Formula  Symmetry  System  Functional  Defect formation energy at mid-gap [eV]
Sr₃O(CO₄)  No. 140  Li substituting for Sr, 8h site at (0.18, 0.68, 0), under the most favorable growth conditions for the defect  r²SCAN with HSE06 band edges  -0.71